Computed values

Ga15Mg2Li15O32 (R-3m, No. 166) by r2SCAN → cell volume (hexagonal axes) 1692 Å³, number of atoms in the cell 192